Computed values

We ran HSE on Ba₃SrZn₂W₂O₁₂ (R3m) and found that its volume of the conventional unit cell (hexagonal axes) is 790.8 Å³ and its number of formula units Z is 3.

When NH4CdCl3-type rubidium tin iodide is calculated with r²SCAN+rVV10, the cell volume V (Z = 4) is 825.0 Å³.